DFT results

BeZn3Te4 (P-43m) (temperature: 300) was studied in r2SCAN, where its r2SCAN-BTE phonon thermal conductivity at 300 K, maximised over all directions equals 15.64 W/(m·K), its average LTC at 300 K excluding isotope scattering, from r2SCAN Boltzmann transport calculations equals 16.52 W/(m·K), its 4ph scattering rate Γ_4ph normalised by the total rate for heat-carrying modes at 300 K (BTE with r2SCAN force constants) equals 14.4 %, its phonon mean free path at 50% cumulative lattice thermal conductivity at 300 K (BTE, r2SCAN) equals 204.0 nm, its lattice contribution to the thermal conductivity along a at 300 K (Boltzmann transport, r2SCAN functional) equals 15.64 W/(m·K) and its κph(300 K) parallel to b from the Peierls–Boltzmann equation at the r²SCAN level equals 15.64 W/(m·K).
calcite-type aluminium orthoborate (temperature: 300) was studied in r2SCAN, where its r2SCAN-BTE phonon thermal conductivity at 300 K, maximised over all directions equals 45.18 W/(m·K), its average LTC at 300 K excluding isotope scattering, from r2SCAN Boltzmann transport calculations equals 44.93 W/(m·K), its 4ph scattering rate Γ_4ph normalised by the total rate for heat-carrying modes at 300 K (BTE with r2SCAN force constants) equals 3.3 %, its phonon mean free path at 50% cumulative lattice thermal conductivity at 300 K (BTE, r2SCAN) equals 36.5 nm, its lattice contribution to the thermal conductivity along a at 300 K (Boltzmann transport, r2SCAN functional) equals 45.18 W/(m·K) and its κph(300 K) parallel to b from the Peierls–Boltzmann equation at the r²SCAN level equals 45.18 W/(m·K).
Within r2SCAN+rVV10, ZnSbO2Cl (P21/m) is found to have a r2SCAN-BTE phonon thermal conductivity at 300 K, maximised over all directions of 4.53 W/(m·K).
Within r2SCAN+rVV10, ThBiNSe2 (P4/nmm) (temperature: 300) is found to have a r2SCAN-BTE phonon thermal conductivity at 300 K, maximised over all directions of 5.59 W/(m·K), an average LTC at 300 K excluding isotope scattering, from r2SCAN Boltzmann transport calculations of 3.95 W/(m·K), a 4ph scattering rate Γ_4ph normalised by the total rate for heat-carrying modes at 300 K (BTE with r2SCAN force constants) of 9.1 %, a phonon mean free path at 50% cumulative lattice thermal conductivity at 300 K (BTE, r2SCAN) of 9.6 nm, a lattice contribution to the thermal conductivity along a at 300 K (Boltzmann transport, r2SCAN functional) of 5.59 W/(m·K) and a κph(300 K) parallel to b from the Peierls–Boltzmann equation at the r²SCAN level of 5.59 W/(m·K).
Within r2SCAN+rVV10, IrSiSe3 (P-31m) (temperature: 300) is found to have a r2SCAN-BTE phonon thermal conductivity at 300 K, maximised over all directions of 30.69 W/(m·K), an average LTC at 300 K excluding isotope scattering, from r2SCAN Boltzmann transport calculations of 21.54 W/(m·K), a 4ph scattering rate Γ_4ph normalised by the total rate for heat-carrying modes at 300 K (BTE with r2SCAN force constants) of 3.0 %, a phonon mean free path at 50% cumulative lattice thermal conductivity at 300 K (BTE, r2SCAN) of 140.3 nm, a lattice contribution to the thermal conductivity along a at 300 K (Boltzmann transport, r2SCAN functional) of 30.69 W/(m·K) and a κph(300 K) parallel to b from the Peierls–Boltzmann equation at the r²SCAN level of 30.69 W/(m·K).
Within r2SCAN, RaSiO3 (C2/c) is found to have a r2SCAN-BTE phonon thermal conductivity at 300 K, maximised over all directions of 2.86 W/(m·K).
Within r2SCAN, NiHo2BaO5 (Immm) (temperature: 300) (remark: without scattering by spins) is found to have a r2SCAN-BTE phonon thermal conductivity at 300 K, maximised over all directions of 4.33 W/(m·K), an average LTC at 300 K excluding isotope scattering, from r2SCAN Boltzmann transport calculations of 3.64 W/(m·K), a lattice contribution to the thermal conductivity along a at 300 K (Boltzmann transport, r2SCAN functional) of 4.33 W/(m·K), a κph(300 K) parallel to b from the Peierls–Boltzmann equation at the r²SCAN level of 3.68 W/(m·K) and a lattice thermal conductivity along the c axis at 300 K (BTE, r2SCAN) of 2.88 W/(m·K).
AlGaOs3Si3 (P-1) (temperature: 300) was studied in r2SCAN, where its r2SCAN-BTE phonon thermal conductivity at 300 K, maximised over all directions equals 8.96 W/(m·K), its average LTC at 300 K excluding isotope scattering, from r2SCAN Boltzmann transport calculations equals 8.24 W/(m·K), its 4ph scattering rate Γ_4ph normalised by the total rate for heat-carrying modes at 300 K (BTE with r2SCAN force constants) equals 3.2 %, its phonon mean free path at 50% cumulative lattice thermal conductivity at 300 K (BTE, r2SCAN) equals 77.0 nm, its lattice contribution to the thermal conductivity along a at 300 K (Boltzmann transport, r2SCAN functional) equals 8.24 W/(m·K) and its κph(300 K) parallel to b from the Peierls–Boltzmann equation at the r²SCAN level equals 8.02 W/(m·K).
zinc blende aluminum monophosphide (temperature: 300) was studied in r2SCAN+rVV10, where its r2SCAN-BTE phonon thermal conductivity at 300 K, maximised over all directions equals 105.66 W/(m·K), its average LTC at 300 K excluding isotope scattering, from r2SCAN Boltzmann transport calculations equals 105.66 W/(m·K), its 4ph scattering rate Γ_4ph normalised by the total rate for heat-carrying modes at 300 K (BTE with r2SCAN force constants) equals 9.0 %, its phonon mean free path at 50% cumulative lattice thermal conductivity at 300 K (BTE, r2SCAN) equals 218.3 nm, its lattice contribution to the thermal conductivity along a at 300 K (Boltzmann transport, r2SCAN functional) equals 105.66 W/(m·K) and its κph(300 K) parallel to b from the Peierls–Boltzmann equation at the r²SCAN level equals 105.66 W/(m·K). Measurements on it find a thermal conductivity of 92 W/(m K) (sphalerite, 300 K).
Within r2SCAN+rVV10, Pt2SiS6 (P-31m) (temperature: 300) is found to have a r2SCAN-BTE phonon thermal conductivity at 300 K, maximised over all directions of 58.99 W/(m·K), an average LTC at 300 K excluding isotope scattering, from r2SCAN Boltzmann transport calculations of 41.11 W/(m·K), a 4ph scattering rate Γ_4ph normalised by the total rate for heat-carrying modes at 300 K (BTE with r2SCAN force constants) of 2.8 %, a phonon mean free path at 50% cumulative lattice thermal conductivity at 300 K (BTE, r2SCAN) of 154.6 nm, a lattice contribution to the thermal conductivity along a at 300 K (Boltzmann transport, r2SCAN functional) of 58.99 W/(m·K) and a κph(300 K) parallel to b from the Peierls–Boltzmann equation at the r²SCAN level of 58.99 W/(m·K).
HfRu2Si (Fm-3m) (temperature: 300) was studied in r2SCAN, where its r2SCAN-BTE phonon thermal conductivity at 300 K, maximised over all directions equals 16.04 W/(m·K), its average LTC at 300 K excluding isotope scattering, from r2SCAN Boltzmann transport calculations equals 17.93 W/(m·K), its 4ph scattering rate Γ_4ph normalised by the total rate for heat-carrying modes at 300 K (BTE with r2SCAN force constants) equals 4.4 %, its phonon mean free path at 50% cumulative lattice thermal conductivity at 300 K (BTE, r2SCAN) equals 28.1 nm, its lattice contribution to the thermal conductivity along a at 300 K (Boltzmann transport, r2SCAN functional) equals 16.04 W/(m·K) and its κph(300 K) parallel to b from the Peierls–Boltzmann equation at the r²SCAN level equals 16.04 W/(m·K).
Within r2SCAN, vanadium(II) oxide (VO) (Pbcm) (temperature: 300, grain: 2) (remark: without scattering by spins) is found to have a r2SCAN-BTE phonon thermal conductivity at 300 K, maximised over all directions of 48.63 W/(m·K), an average LTC at 300 K excluding isotope scattering, from r2SCAN Boltzmann transport calculations of 38.77 W/(m·K), a lattice contribution to the thermal conductivity along a at 300 K (Boltzmann transport, r2SCAN functional) of 34.38 W/(m·K), a κph(300 K) parallel to b from the Peierls–Boltzmann equation at the r²SCAN level of 33.21 W/(m·K) and a lattice thermal conductivity along the c axis at 300 K (BTE, r2SCAN) of 48.63 W/(m·K).